DFT results

HSE06 gives monoclinic Rb2Co2PaO6 [Cm] a theoretical Eg^dir of 2.84 eV and a theoretical E_gap with SO coupling of 2.20 eV. HSE06 predicts that MgMn4O8 [P-1] has a theoretical Eg^dir of 2.68 eV. r²SCAN+rVV10 gives monoclinic CsRb3K2I6 [C2/m] a theoretical Eg^dir of 4.43 eV and a theoretical E_gap with SO coupling of 4.12 eV. HSE06 predicts that SnPO4 [C2/c] has a theoretical Eg^dir of 4.97 eV, a theoretical E_gap with SO coupling of 4.80 eV, a density ρ of 4.10 g/cm³ and an energy above the convex hull of competing phases of 21 meV atom⁻¹. PBE0 predicts that orthorhombic Cs2LiTaO4 [Pca2_1] has a theoretical Eg^dir of 6.57 eV, a density ρ of 5.44 g/cm³ and an energy above the convex hull of competing phases of 39 meV atom⁻¹. HSE06 predicts that Lu4Hf3O12 [R-3] has a theoretical Eg^dir of 6.04 eV. r²SCANh predicts that Sr2Si(CN2)4 [I-42m] has a theoretical Eg^dir of 5.37 eV, a theoretical E_gap with SO coupling of 5.15 eV, a density ρ of 2.85 g/cm³ and an energy above the convex hull of competing phases of 102 meV atom⁻¹. In experiments on ZrO2 (tetragonal, P42/nmc), the smallest direct gap is 5.87 eV (film, nanostructure, 5 nm layers in Al2O3 nanolaminate, Al2O3 absorption subtracted, optical transmission and reflection). r²SCANh gives ZrO2 [P42/nmc] a theoretical Eg^dir of 5.62 eV.